[DFT-r2SCAN] Mg2Si5O12 (Pmma): cell volume V (38 atoms) = 553.7 Å³
[DFT (LDA)] Li₄CuNCl₂ (Immm): conventional cell volume = 234.2 Å³, number of atoms in the cell = 16
[DFT-r2SCAN] V₈N (P4₂/mnm): cell volume V = 222.8 Å³, number of atoms in the cell = 18
[DFT-r2SCAN] Zr4N3S (P63/mmc): cell volume = 214.7 Å³, number of formula units Z = 2, volume per atom = 13.42 Å³
[DFT-r2SCAN] YPdAs (Pnma): unit cell volume (Z = 4) = 230.8 Å³, volume per atom = 19.23 Å³
[DFT-PBEsol] Na₂InSbIBr₅ (P1): unit-cell volume = 337.8 Å³, number of atoms in the cell = 10
[rev-vdW-DF2] Hf₂VS₄Te₂ (Cm): unit cell volume (Z = 2) = 436.0 Å³
[DFT-r2SCAN] ScAsS (Pnma): cell volume (Z = 4) = 218.4 Å³
[DFT-r2SCAN] Ba₃CrN₃ (P6₃/m): conventional cell volume (14 atoms) = 327.9 Å³, volume per atom = 23.42 Å³
[PBE0] PbZrF₆ (Cmme): unit cell volume (Z = 4) = 457.6 Å³, volume per atom = 14.30 Å³
[DFT (LDA)] BaIrRhC₂ (I4̄m2): volume of the conventional unit cell (10 atoms) = 154.6 Å³, volume per atom = 15.46 Å³
[rev-vdW-DF2] YBiSeS₂ (R3m): cell volume (hexagonal axes, Z = 3) = 395.1 Å³